Simulation summary

At the r²SCAN level, ReAcRb2N4 (Pmn21) shows a unit cell volume (16 atoms) of 350.4 Å³.
According to GGA-PBEsol, Pb5C4Ge (P3m1) has a volume of the conventional unit cell (10 atoms) of 206.9 Å³.
According to PET-OMat-S+D3(BJ) (machine-learned potential), K3TeH (Pm-3m) has a unit cell volume of 146.1 Å³ and a number of atoms in the cell of 5.
At the GGA-PBE level, Zr3SiO8 (P2/m) shows a cell volume (12 atoms) of 141.8 Å³ and a volume per atom of 11.81 Å³.
At the GGA-PBE level, TiS (R-3m) shows a volume of the conventional unit cell (hexagonal axes, Z = 9) of 274.4 Å³ and a volume per atom of 15.24 Å³.
According to vdW-DF2, CdH2F4 (Fddd) has a volume of the unit cell (56 atoms) of 627.7 Å³ and a volume per atom of 11.21 Å³.
At the MACE-MPA-0 (machine-learned potential) level, Ga3InAs4 (Cm) shows a volume of the conventional unit cell of 404.8 Å³ and a number of atoms in the cell of 16.
At the r²SCAN level, YCaIO6 (P-31c) shows a volume of the conventional unit cell of 251.6 Å³ and a number of atoms in the cell of 18.
At the HSE level, cubic SnSrO3 shows a volume of the conventional unit cell (Z = 1) of 66.87 Å³.
According to r²SCAN, Al2ZnIr2CoZr3 (Amm2) has a volume of the unit cell of 299.9 Å³ and a number of atoms in the cell of 18.
According to GGA-PBEsol, Ga2ZnLu (P4/mmm) has a unit cell volume of 68.96 Å³ and a number of atoms in the cell of 4.
According to GGA-PBE, AlGaIn2SbAs3 (Cm) has a cell volume V of 900.4 Å³ and a number of formula units Z of 4.
At the r²SCAN level, MgInAl2 (P4mm) shows a volume of the conventional unit cell (4 atoms) of 78.36 Å³ and a volume per atom of 19.59 Å³.
At the PET-OMat-S (machine-learned potential) level, AlCd2AgSe4 (Cm) shows a volume of the unit cell (16 atoms) of 443.0 Å³.
According to r²SCAN, PbSnGe2 (Pm) has a unit-cell volume of 241.0 Å³ and a number of formula units Z of 2.
According to GGA-PBE, Si4Ge3C (P3m1) has a cell volume of 151.2 Å³ and a number of atoms in the cell of 8.
At the r²SCAN+rVV10 level, SrHSeI (P63mc) shows a volume of the conventional unit cell of 250.4 Å³ and a number of formula units Z of 2.
According to HSE, TiCu2Ag2Te4 (I-42m) has a unit cell volume of 488.0 Å³, a number of atoms in the cell of 18 and a volume per atom of 27.11 Å³.
According to optB86b-vdW, cubic CaZrO3 (Pm-3m) has a unit-cell volume (5 atoms) of 69.60 Å³.
According to r²SCAN+U, FeLi2P2O7 (C2/c) has a cell volume (48 atoms) of 610.1 Å³.
At the r²SCAN+U level, ScNi2ErO5 (Cmcm) shows a unit-cell volume (Z = 4) of 384.5 Å³ and a volume per atom of 10.68 Å³.
At the DFT-LDA level, InAlSb2 (P-4m2) shows a conventional cell volume of 122.4 Å³, a number of formula units Z of 1 and a volume per atom of 30.60 Å³.
At the GGA-PBEsol level, DyNiSb (F-43m) shows a cell volume (Z = 4) of 246.7 Å³.
At the r²SCAN level, Ba7Ge4Te5 (Pm) shows a unit cell volume of 650.9 Å³ and a number of formula units Z of 1.